Simulation summary

K2PdS2 in Immm, #71, mobile holes (h⁺) by r²SCAN+SOC (remark: The undoped crystal's own electrons and holes change the coefficient by 10 μV/K or more up to 10¹⁸ per cm³ at 900 K, and the second set's often at heavier doping and lower temperature too. Those values hang on the gap, and on giving electrons and holes the same relaxation time. r2SCAN usually makes a gap too narrow. HSE06 gives these bands a gap of 2.24 eV) => Seebeck coefficient S at T = 900 K and doping concentration 1e+18 cm⁻³ 539 uV/K, Seebeck coefficient S at T = 900 K and doping concentration 1e+19 cm⁻³ 621 uV/K, Seebeck coefficient S at T = 900 K and doping concentration 1e+20 cm⁻³ 426 uV/K, Seebeck coefficient S at T = 900 K and doping concentration 1e+21 cm⁻³ 228 uV/K
SrCdWMoO8 in I-4 by HSE06 => theoretical direct gap Eg,dir 4.396 eV